First-principles data

compound  space group  functional  volume of the unit cell (4 atoms) [Å³]  volume per atom [Å³]
CoPt  P2₁/m  PET-OMat-S (machine-learned potential)  53.96  13.49